Calculated properties

Formula & Space group & System & Functional & Result \\
\hline
Al$_7$As$_4$Sb$_3$ & R3 & +2.4% uniaxial strain parallel to [0001] & mTASK & CBM effective mass 0.32 m_e \\
K6TlBr8 & P-31m & - & r2SCAN+rVV10 shifted to the HSE06 gap & computed E$_{onset}$ − E$_g$ 0.02 eV; direct optical absorption onset E$_{onset}$ at 10 μm⁻¹ 0.81 eV; coefficient of direct absorption for 589 nm light 2.8 per μm; ideal solar cell efficiency η (thickness L = 0.5 μm, direct absorption) 9.9 % \\
Tl$_2$CdTe$_2$O$_6$ & C2/m & - & HSE & computed band gap E$_g$ 2.4 eV \\
HfZrInC & P-3m1 & - & r²SCAN & mean Bader charge on hafnium atoms 1.62 e; mean Bader charge on zirconium atoms 1.59 e; mean Bader charge on indium atoms -0.94 e; mean Bader charge on carbon atoms -2.28 e \\